r²SCAN+rVV10 run on Zr8C4N3 [P4332] finished: shear modulus = 153 GPa, Young's modulus (Y) = 373 GPa
HSE06 with r²SCAN's spin-orbit shift run on bilayer with SnSb2Te4 on top of WSTe finished: theoretical Eg(bottom layer) = 1.65 eV, theoretical Eg(top layer) = 0.585 eV
r²SCAN with HSE06 band edges run on MgGaF5 [C2221], S on F's site, site 4a at 0.66 0 0 (remark: further charges may be stable) finished: FWHM at room temperature of the luminescence from hole capture by a centre of charge -1 = 0.77 eV
DFT (r2SCAN) run on LiSrAsS3 [P21/c] finished: EFG Vzz (Li) = -0.114 ×10²¹ V/m², Li-site field-gradient asymmetry parameter = 0.48, magnitude of CQ(Li) = 0.110 MHz, maximum lithium nuclear quadrupole resonance (NQR) frequency = 0.057 MHz, EFG Vzz (Sr) = -4.01 ×10²¹ V/m², Sr-site field-gradient asymmetry parameter = 0.67
DFT (r2SCAN) run on Mg2Ag12Ga7 [P-3] finished: plasma energy = 5.73 eV, rms band velocity at the Fermi level = 8.47 ×10⁵ m/s, ρλ = 13.7 ×10⁻¹⁶ Ω m², lowest Drude plasma frequency = 5.61 eV, largest principal plasma frequency = 5.96 eV, resistivity × MFP along the best axis = 11.5 ×10⁻¹⁶ Ω m²
DFT (r2SCAN) run on CaZrO3 [Cmcm] finished: Ca-projected ⟨ωph⟩ = 212 cm⁻¹, Zr-projected ⟨ωph⟩ = 225 cm⁻¹, O-projected ⟨ωph⟩ = 410 cm⁻¹
r²SCAN + spin-orbit coupling run on LaScO3 [R-3c] finished: SOC-induced valence-band spin splitting = 0.00 meV, valence-band spin-splitting constant = 0.00 eV Å, SOC-induced conduction-band spin splitting = 0.00 meV, spin-splitting coefficient α for conduction electrons = 0.00 eV Å
DFT (r2SCAN) run on Zr2VRe3 [R-3m], (10-11) surface finished: vacuum work function = 3.12 eV
r²SCAN+U run on SrMoF7 [P21] finished: highest phonon frequency ω_max = 676 cm⁻¹, highest Γ-point LO phonon wavenumber = 676 cm⁻¹, mean vibrational frequency = 288 cm⁻¹, Debye characteristic temperature from the first moment of the phonon spectrum = 552 K, largest phonon band gap = 25 cm⁻¹, ZPVE = 53.5 meV per atom
hybrid DFT (HSE06) run on KRbLaYTeS3 [Pm] finished: volume = 31.0 Å3/atom
r²SCAN with HSE06 band edges run on ScP/AlGaN2(10-10) Schottky contact (remark: this method failed its lab check) finished: n-type SBH = 2.25 eV, p-type SBH = 1.93 eV
DFT (r2SCAN) run on BaSr3Mg [C2/m] finished: N_5d(EF) of Ba in states/(eV·Ba atom) = 1.14, N_4d(EF) of Sr in states/(eV·Sr atom) = 0.85
r²SCAN+U+rVV10 run on AgMnBr6 [C2/m] finished: μ_Mn = 3.97 μ_B
DFT-PBEsol run on Sc4Li3Zn [P4/mmm], constrained to the Sc4Pd3Zn lattice finished: bulk modulus B0 = 69 GPa
DFT (r2SCAN) run on AlSiTe [R-3m] finished: bulk modulus B0 = 25 GPa
DFT (r2SCAN) run on MoRu5 [Cm] finished: plasma energy = 6.46 eV, rms band velocity at the Fermi level = 5.22 ×10⁵ m/s, ρλ = 6.56 ×10⁻¹⁶ Ω m², lowest Drude plasma frequency = 5.39 eV, largest principal plasma frequency = 6.93 eV, resistivity × MFP along the best axis = 5.48 ×10⁻¹⁶ Ω m²
DFT (r2SCAN) run on ScAlIrO6 [P-31c] finished: Sc c-axis RMS displacement at 298 K = 0.063 Å, √⟨u_⊥c²⟩ of Sc at 298 K = 0.070 Å, Al c-axis RMS displacement at 298 K = 0.071 Å, √⟨u_⊥c²⟩ of Al at 298 K = 0.059 Å, Ir c-axis RMS displacement at 298 K = 0.057 Å, √⟨u_⊥c²⟩ of Ir at 298 K = 0.047 Å
hybrid DFT (HSE06) run on Ba3LaY2Cu6O14 [Fmm2] finished: theoretical energy gap = 0.18 eV
DFT (r2SCAN) run on Ag2HgSiS4 [Pmn21], (120) surface plane, Ag-terminated, with S, Hg (out of HgS), S (out of HgS) and S beneath finished: direction-averaged surface stress (tensile positive) = 0.1 N/m
DFT (r2SCAN) run on Pt2CuAl [P4/mmm], (111) surface plane, Pt2CuAl-terminated, with Pt2CuAl beneath finished: outward displacement of the outermost Cu atoms relative to the slab centre = 0.09 Å, outward displacement of the outermost Pt atoms relative to the slab centre = -0.09 Å, outward displacement of the outermost Al atoms relative to the slab centre = 0.03 Å
r²SCAN+rVV10 run on (NH4)2H2P2O6 [Pccn] finished: valence-band separation Ev1 − Ev2 = 0.00 eV
r²SCAN + spin-orbit coupling run on MgHg2Te3 [Cc] (remark: The undoped crystal's own electrons and holes change the coefficient by 10 μV/K or more up to 10¹⁸ per cm³ at 600 K and up to 10¹⁹ at 900 K, and the second set's often at heavier doping and lower temperature too. Those values, of which some even have their sign reversed, hang on the gap, and on giving electrons and holes the same relaxation time. r2SCAN usually makes a gap too narrow. HSE06 gives these bands a gap of 0.77 eV) finished: Seebeck coefficient S of the undoped material in its most conductive direction at room temperature = -584 μV K⁻¹, Seebeck coefficient S of the undoped material in its most conductive direction at 600 K = -285 μV K⁻¹, Seebeck coefficient S of the undoped material in its most conductive direction at 900 K = -189 μV K⁻¹, thermoelectric power of the undoped crystal along its second-best conducting axis at room temperature = -596 μV K⁻¹, thermoelectric power of the undoped crystal along its second-best conducting axis at 600 K = -285 μV K⁻¹, thermoelectric power of the undoped crystal along its second-best conducting axis at 900 K = -184 μV K⁻¹
DFT (r2SCAN) run on Mg2WRh5B2 [P4/mbm] finished: real dielectric function ε1(633 nm) = 4.4, ε2 at 633 nm = 16
DFT (r2SCAN) run on ScAsO3 [C2/c], at 600 K finished: phonon thermal conductivity = 2.8 W/(m K), isotopically pure lattice thermal conductivity = 2.8 W/(m K), lattice thermal conductivity of a polycrystal with 100 nm grains = 2.3 W/(m K), lattice thermal diffusivity αL = 1.0 mm²/s, volumetric specific heat at constant volume = 2.81 MJ/(m³ K), Cv-weighted anharmonic phonon linewidth as % of frequency = 4.1